crystal; space group; case; functional; remark; result
monoclinic InNa3K2Cl6; #12; -; DFT-HSE06; -; theoretical band gap 3.78 eV
Cs2HfF6; P-3m1; Sr on Cs's site, in the growth that favours it most; r2SCAN with HSE06 band edges; further charges may be stable; formation energy with Fermi level in mid gap -1.17 eV
monoclinic C6H4BrNO; #4; -; r2SCAN+D3(BJ); doubtful; hole mass (harmonic mean over directions) 3.588 m_e
tetragonal AlZn7(100) surface; #139; 9.7 Å film; DFT-PBEsol; -; work function 4.48 eV
Al4AsP3S8Se8; C2; -; DFT-r2SCAN; -; formation energy -0.56 eV per atom
MgNi2O3; C2/m; -; WC; -; magnetic moment 0.00 μB per atom
orthorhombic AlSr2SbS5; #36; -; DFT-r2SCAN; "has imaginary modes; without LO-TO splitting"; highest zone-center phonon 490 cm⁻¹
monoclinic Au2PdV; #11; -; DFT-r2SCAN; -; formation energy -0.15 eV per atom
tetragonal Al16Co3Y4; #123; -; DFT-r2SCAN; -; formation energy -0.48 eV per atom
Mg2Pd4Ga3; C2/m; (113) surface, ending in Mg2Pd4Ga3 over Mg2Pd4Ga3; DFT-r2SCAN; -; work function 4.38 eV
monoclinic Zn3TeSe2(101) surface; #9; Zn termination above ZnTeSe2, from the bulk band edges; DFT-HSE06; -; surface ionization energy 5.94 eV
tetragonal Al2ZnNi2; #127; -; DFT-r2SCAN; -; bulk modulus 146 GPa